{"formula": "orthorhombic PtGe(001) on orthorhombic ScGe2(010)", "xc": "r²SCAN+rVV10", "work of separation per unit area [J m-2]": 2.25, "shortest interatomic distance across the interface [Å]": 2.40, "contact potential difference [eV]": -0.349}